InHf<sub>2</sub>N<sub>3</sub> (space group R-3m) | r²SCAN+rVV10 | unit cell volume (hexagonal axes, 18 atoms): 252.9 Å³
Y<sub>4</sub>ZrCu (space group P4/mmm) | LDA | unit cell volume (6 atoms): 148.5 Å³ | volume per atom: 24.75 Å³
AuIn (space group P4/nmm) | HSEsol | unit cell volume (4 atoms): 81.11 Å³ | volume per atom: 20.28 Å³
Zr<sub>6</sub>CoIn<sub>2</sub> (space group P-62m) | SevenNet-l3i5 (machine-learned potential) | unit cell volume (Z = 1): 194.9 Å³
Zr<sub>2</sub>CSb (space group P6<sub>3</sub>/mmc) | CHGNet 0.3.0 (machine-learned potential) | unit cell volume (Z = 2): 146.7 Å³
cubic perovskite cesium magnesium fluoride | MACE-MPA-0 (machine-learned potential) | unit cell volume: 76.35 Å³ | number of atoms in the cell: 5
K<sub>2</sub>AuLiS<sub>2</sub> (space group C2/m) | r²SCAN | unit cell volume: 346.1 Å³ | number of atoms in the cell: 12
BaAg<sub>2</sub>SiS<sub>2</sub>Te<sub>2</sub> (space group C2) | HSE | unit cell volume (Z = 2): 449.2 Å³